First-principles data

Crystal	Symmetry	Case	Functional	Result
rhombohedral Ag₈BaTe₆	R3̄	-	r2SCAN+rVV10	mean Bader charge (Ag) 0.13 e; mean Bader charge (Ba) 1.38 e; mean Bader charge (Te) -0.40 e
GaN (gallium mononitride)	-	native nitrogen interstitial (Nᵢ)	HSE06	net spin moment (charge +3) 0 μB; net spin moment (charge +2) 1 μB; net spin moment (charge +1) 2 μB; net spin moment (charge 0) 1 μB; net spin moment (charge -1) 0 μB
tetragonal CaGeIr₂Si	I4mm	biaxially strained by -1% in the (100) plane	r2SCAN	lowest optical phonon at the zone centre (negative if imaginary) 127.6 cm⁻¹
orthorhombic CuSn₂	Pnma	-	r2SCAN+SOC	computed band gap 0.00 eV
monoclinic I₈K₂U	C2/m	-	r2SCAN+rVV10	mean Bader basin volume (K) 23.0 Å³; mean Bader basin volume (U) 21.7 Å³; mean Bader basin volume (I) 52.7 Å³
Cu2Mn4WTe8	P-42m	-	HSE06	computed band gap 1.34 eV
orthorhombic LaTe₆Th	Amm2	-	r2SCAN, from the Fermi surface	mean plasma frequency 5.47 eV
tetragonal Al₄Au₃Ba₂In	P4̄m2	-	r2SCAN	resistivity times mean free path along worst axis 43.6 ×10⁻¹⁶ Ω m²